{"formula": "zinc-blende InAs", "sg": "F-43m", "xc": "derived from HSE06, and from the study of doping limits (r2SCAN+rVV10, against HSE06's band edges)", "width of the Fermi-level window between the doping limits [eV]": 2.40}